Computed values

crystal	space group	system	method	result	lab value
Mg2CaAs2	P-3m1, no. 164	at 300 K	DFT-r2SCAN	κL 6.9 W/mK; isotopically pure lattice thermal conductivity 7.0 W/mK; lattice thermal conductivity κL for 100 nm grains 4.8 W/mK; lattice thermal diffusivity (D_lat) 4.2 mm²/s; constant-volume volumetric heat capacity ρc_v 1.65 MJ/(m³ K); heat-capacity-weighted anharmonic phonon linewidth as a percentage of frequency 1.0	-
Al2O3	Pna21, no. 33	at 300 K	DFT-r2SCAN	κL,a 11 W/mK; κph ∥ b 8.3 W/mK; κL along c 7.8 W/mK	Al2O3 (corundum, R-3c): thermal conductivity = 0.3 W/(cm K) (in the basal plane, 298 K); Al2O3 (sapphire, R-3c): thermal conductivity = 0.4 W/(cm K) (single crystal, along c, 300 K)
CuLu3O6	P-1, no. 2	at 300 K	DFT-r2SCAN	κL,a 8.7 W/mK; κph ∥ b 7.1 W/mK; κL along c 6.4 W/mK	-
InTmBa2Se5	Cmc21, no. 36	at 300 K	r2SCAN+rVV10	κL 1.8 W/mK; isotopically pure lattice thermal conductivity 1.8 W/mK; lattice thermal conductivity κL for 100 nm grains 1.3 W/mK; lattice thermal diffusivity (D_lat) 1.3 mm²/s; constant-volume volumetric heat capacity ρc_v 1.37 MJ/(m³ K); heat-capacity-weighted anharmonic phonon linewidth as a percentage of frequency 1.4	-
VGaO4	Cmcm, no. 63	at 300 K	DFT-r2SCAN	κL,a 15 W/mK; κph ∥ b 12 W/mK; κL along c 11 W/mK	-
IrCa3O6	P21/c, no. 14	at 600 K	DFT-r2SCAN	κL,a 1.6 W/mK; κph ∥ b 1.9 W/mK; κL along c 1.8 W/mK	-
In2CaF8	C2/m, no. 12	at 300 K	DFT-r2SCAN	κL 2.3 W/mK; isotopically pure lattice thermal conductivity 2.3 W/mK; lattice thermal conductivity κL for 100 nm grains 2.0 W/mK; lattice thermal diffusivity (D_lat) 0.94 mm²/s; constant-volume volumetric heat capacity ρc_v 2.45 MJ/(m³ K); heat-capacity-weighted anharmonic phonon linewidth as a percentage of frequency 5.5	-
CoCuO3	R-3, no. 148	at 600 K	r2SCAN+U	κL 15 W/mK; isotopically pure lattice thermal conductivity 15 W/mK; lattice thermal conductivity κL for 100 nm grains 9.6 W/mK; lattice thermal diffusivity (D_lat) 3.6 mm²/s; constant-volume volumetric heat capacity ρc_v 4.20 MJ/(m³ K); heat-capacity-weighted anharmonic phonon linewidth as a percentage of frequency 1.3	-
pyrochlore Y2Ge2O7	Fd-3m, no. 227	at 600 K	DFT-r2SCAN	κL 4.0 W/mK; isotopically pure lattice thermal conductivity 4.0 W/mK; lattice thermal conductivity κL for 100 nm grains 3.0 W/mK; lattice thermal diffusivity (D_lat) 1.2 mm²/s; constant-volume volumetric heat capacity ρc_v 3.44 MJ/(m³ K); heat-capacity-weighted anharmonic phonon linewidth as a percentage of frequency 4.9	-
CaMgIn4S8	R3m	at 300 K	DFT-r2SCAN	κL 1.9 W/mK; isotopically pure lattice thermal conductivity 1.9 W/mK; lattice thermal conductivity κL for 100 nm grains 1.3 W/mK; lattice thermal diffusivity (D_lat) 1.2 mm²/s; constant-volume volumetric heat capacity ρc_v 1.61 MJ/(m³ K); heat-capacity-weighted anharmonic phonon linewidth as a percentage of frequency 3.6	-
SnF4	I4/mmm, no. 139	at 600 K	r2SCAN+rVV10	κL 2.9 W/mK; isotopically pure lattice thermal conductivity 2.9 W/mK; lattice thermal conductivity κL for 100 nm grains 2.7 W/mK; lattice thermal diffusivity (D_lat) 0.95 mm²/s; constant-volume volumetric heat capacity ρc_v 3.09 MJ/(m³ K); heat-capacity-weighted anharmonic phonon linewidth as a percentage of frequency 7.5	-
SmOBr	P4/nmm, no. 129	at 600 K	r2SCAN+rVV10	κL,a 4.4 W/mK; κph ∥ b 4.4 W/mK; κL along c 0.76 W/mK	-
ZrLa2S5	Pnma, no. 62	at 600 K	DFT-r2SCAN	κL 1.2 W/mK; isotopically pure lattice thermal conductivity 1.2 W/mK; lattice thermal conductivity κL for 100 nm grains 1.1 W/mK; lattice thermal diffusivity (D_lat) 0.66 mm²/s; constant-volume volumetric heat capacity ρc_v 1.83 MJ/(m³ K); heat-capacity-weighted anharmonic phonon linewidth as a percentage of frequency 4.3	-
Fe3BO3F3	P63/m, no. 176	at 300 K	r2SCAN+U	κL 4.8 W/mK; isotopically pure lattice thermal conductivity 4.9 W/mK; lattice thermal conductivity κL for 100 nm grains 3.5 W/mK; lattice thermal diffusivity (D_lat) 1.7 mm²/s; constant-volume volumetric heat capacity ρc_v 2.75 MJ/(m³ K); heat-capacity-weighted anharmonic phonon linewidth as a percentage of frequency 2.5	-
ZrO2	Pnma, no. 62	at 600 K	DFT-r2SCAN	κL,a 5.2 W/mK; κph ∥ b 7.1 W/mK; κL along c 5.7 W/mK	-
CaY4Si3O13	P63	at 300 K	DFT-r2SCAN	κL 1.4 W/mK; isotopically pure lattice thermal conductivity 1.5 W/mK; lattice thermal conductivity κL for 100 nm grains 1.4 W/mK; lattice thermal diffusivity (D_lat) 0.60 mm²/s; constant-volume volumetric heat capacity ρc_v 2.41 MJ/(m³ K); heat-capacity-weighted anharmonic phonon linewidth as a percentage of frequency 4.3	-